Computed values

[HSE06] Ba3Sr2N2S2 (Cm): volume of the conventional unit cell = 508.4 Å³, number of formula units Z = 2, volume per atom = 28.24 Å³